HSE06 predicts that rhombohedral InBiTe₂ (space group R3̄m, No. 166) has a computed VBM–CBM gap of 0.00 eV.
r2SCAN gives orthorhombic Sr₂In₃Ge (space group Pmm2, No. 25) a mean imaginary dielectric constant ε₂ due to interband transitions at wavelengths of 800 to 2500 nm of 12.
HSE06 + SOC predicts that holes in orthorhombic BaYAuTeSe₂ (space group Cmcm, No. 63) has a 300 K Seebeck coefficient when doped to 1e+18 carriers per cubic centimeter of 455 μV/K, a 300 K Seebeck coefficient when doped to 1e+19 carriers per cubic centimeter of 263 μV/K and a 300 K Seebeck coefficient when doped to 1e+20 carriers per cubic centimeter of 103 μV/K.
r2SCAN gives rhombohedral Na₃Rh₃TiS₈ (space group R3̄m, No. 166) a ΔE_hull of 35 meV atom⁻¹, a crystal binding energy relative to isolated atoms of 4.22 eV/atom and a mass per unit volume of 4.01 g cm⁻³.
r2SCAN predicts that SrYO(BO3) (space group Pnma) has an rms displacement of B along the a axis at 298 K of 0.074 Å, a r.m.s. amplitude of vibration of boron parallel to the b axis at 298 K of 0.082 Å, an rms thermal displacement of B atoms parallel to c at 298 K of 0.076 Å, an rms displacement of O along the a axis at 298 K of 0.081 Å, a r.m.s. amplitude of vibration of oxygen parallel to the b axis at 298 K of 0.100 Å and an rms thermal displacement of O atoms parallel to c at 298 K of 0.088 Å.
r²SCAN+rVV10 gives orthorhombic RaAtBr (space group Pnma, No. 62) a ΔE_hull of 0.0 meV atom⁻¹, a mass per unit volume of 6.99 g cm⁻³ and a formation energy E_f calculated with spin–orbit coupling (SOC) of -2.124 eV/atom.
rev-vdW-DF2 predicts that rock-salt niobium monocarbide (space group Fm3̄m, No. 225) has a magnetic moment of 0.00 μB/atom.
r²SCAN+rVV10 predicts that antifluorite lithia(110) has a surface semilocal ionization energy of 5.04 eV and a surface electron affinity (semilocal DFT) of -0.67 eV.
r2SCAN gives monoclinic Pd₂Zn₃Al (space group C2/c, No. 15) (remark: metallic, and in good metals electrons carry most of the heat) a Pugh's ductility index (B/G) of 3.79, a longitudinal wave velocity of 4.74 km s⁻¹, a vt of 2.10 km s⁻¹, an average acoustic velocity of 2.36 km s⁻¹, a θD of 292 K and a κ_min of 0.85 W/mK.
r²SCAN+rVV10 gives cubic BaSrAuSb (space group F4̄3m, No. 216) a ΔE_hull of 29 meV atom⁻¹, a crystal binding energy relative to isolated atoms of 3.76 eV/atom, a mass per unit volume of 6.98 g cm⁻³ and a formation energy E_f calculated with spin–orbit coupling (SOC) of -1.046 eV/atom.
r²SCAN shifted to the HSE06 gap + SOC gives cubic Li₆CaI₈ (space group Fm3̄m, No. 225) a photon energy at which the direct absorption coefficient reaches 10 μm⁻¹ of 5.40 eV, an optical absorption coefficient for vertical transitions at a wavelength of 589 nm of 0.00 per μm and an ideal solar conversion efficiency of a 0.5 micron thick PV cell without phonon-assisted absorption of 0.0 %.
r2SCAN gives hexagonal YPdIn (space group P6̄2m, No. 189) a 1D u_rms(Y) at 298 K of 0.093 Å, a 1D u_rms(Pd) at 298 K of 0.097 Å and a 1D u_rms(In) at 298 K of 0.095 Å.